* orthorhombic NaHgCl$_{3}$ [Pnma, #62], hydrogen in an interstitial position (H$_{\mathrm{i}}$): the study of a defect in DD-RSH-CAM (on r²SCAN+rVV10's structures) E$_{A}$ − E$_{VBM}$ of the defect (DD-RSH-CAM) 3.96 eV, DD-RSH-CAM depth of the defect's deepest level from the nearer band edge 1.81 eV, DD-RSH-CAM donor level of H$_{i}$ below the conduction band minimum 1.81 eV